First-principles data

Calculations on monoclinic BiCaF5 [C2/c] with r²SCAN yield a m_e* of 1.70 m_0.